Computed values

DFT-r2SCAN predicts that Co2LaKO6 (space group C2/c) has a cell volume V of 638.0 Å³ and a number of formula units Z of 4.
DFT-PBEsol predicts that PbGeSi3 (space group R3m) has a cell volume (hexagonal axes, Z = 6) of 718.2 Å³.
DFT-r2SCAN predicts that Al4Au8Ca3Sr (space group Imm2) has a unit cell volume of 694.7 Å³ and a number of formula units Z of 2.
DFT-PBEsol predicts that AlGa2InSb4 (space group Aem2) has a volume of the conventional unit cell of 964.9 Å³ and a number of atoms in the cell of 32.
HSE06+D3 gives KRbTe (space group P4/nmm) a cell volume V of 243.5 Å³ and a number of formula units Z of 2.
DFT (LDA) predicts that MgTe (space group P42/mnm) has a unit cell volume (Z = 4) of 274.5 Å³ and a volume per atom of 34.32 Å³.
r2SCAN+U predicts that MoCr2O6 (space group P42/mnm) has a cell volume of 185.8 Å³ and a number of atoms in the cell of 18.
rev-vdW-DF2 predicts that SnGeSe2 (space group Pmc21) has a cell volume V (8 atoms) of 202.8 Å³ and a volume per atom of 25.35 Å³.
DFT-r2SCAN gives NiGeSe (space group Pmn21) a unit cell volume (Z = 2) of 100.1 Å³ and a volume per atom of 16.69 Å³.
PBE+D3(BJ) gives CuSnO2 (space group P4mm) a cell volume V of 61.17 Å³ and a number of atoms in the cell of 4.
DFT-HSE06 predicts that TlZnCsF4 (space group I4mm) has a volume of the conventional unit cell of 264.8 Å³ and a number of formula units Z of 2.
r2SCAN+rVV10 predicts that Be3P2 (space group I41/acd) has a unit cell volume (160 atoms) of 2104 Å³.